OsCaF6 in R-3 was studied in DFT-HSE06, where its calculated band gap equals 2.31 eV.

Within DFT-HSE06, AlPdAg2F6 in P-1 is found to have a calculated band gap of 2.51 eV.

Cu2MgSiSeTe3 in Cm was studied in HISS, where its calculated band gap equals 2.04 eV.

Within HSE12s, CaSrNCl in R3m is found to have a calculated band gap of 3.22 eV.

Within DFT-r2SCAN, PdF2-type MgF2 is found to have a calculated band gap of 8.03 eV. As measured, MgF2 (P42/mnm) has a band gap of 12.2 eV.

Within r2SCAN-L, Mg3PtGa3Ge2 in P-62m is found to have a calculated band gap of 0.00 eV.

GaIr3YGd in R3m (at 4 GPa) was studied in DFT-HSE06, where its calculated band gap equals 0.00 eV.

Within DFT-HSE06, Ga2CuAuO4 in P-6m2 is found to have a calculated band gap of 1.45 eV.

VTlO3 in Pbcm was studied in DFT-HSE06, where its calculated band gap equals 4.03 eV.

Within vdW-DF3-opt2, zinc blende MgS is found to have a calculated band gap of 3.34 eV.

LiBrF4 in C2/c was studied in DFT-r2SCAN, where its calculated band gap equals 3.56 eV.

Within HISS+SOC, Hf2BiNaO6 in Imm2 (-1% uniaxial strain along [001]) is found to have a calculated band gap of 4.44 eV.